Simulation summary

Cu$_{2}$MoO$_{4}$ [Cmc2$_{1}$, #36]
functional: r2SCAN+U
conventional cell volume: 367.1 Å³
number of atoms in the cell: 28

Sr$_{3}$P$_{14}$ [P2$_{1}$/c, #14]
functional: r2SCAN+rVV10
volume of the conventional unit cell (Z = 2): 785.4 Å³

yttrium nickel borocarbide (YNi$_{2}$B$_{2}$C) [I4/mmm, #139]
functional: DFT (PBEsol)
cell volume V (Z = 2): 126.7 Å³

In$_{3}$AlP$_{4}$ [P-4m2, #115]
functional: DFT (PBEsol)
volume of the unit cell: 192.3 Å³
number of formula units Z: 1
volume per atom: 24.04 Å³

orthorhombic Ag$_{3}$Sn
functional: DFT (r2SCAN)
unit cell volume (8 atoms): 150.8 Å³

nickel orthotitanate (Ni$_{2}$TiO$_{4}$) [Fd-3m, #227]
functional: DFT (r2SCAN)
unit-cell volume (56 atoms): 576.7 Å³
volume per atom: 10.30 Å³

RbCuCoO$_{2}$ [P2$_{1}$, #4]
functional: r2SCAN+U
conventional cell volume: 1508 Å³
number of atoms in the cell: 80

KDy(SO4)2·H2O [P21/c]
functional: DFT (r2SCAN)
cell volume V: 744.6 Å³
number of atoms in the cell: 60
volume per atom: 12.41 Å³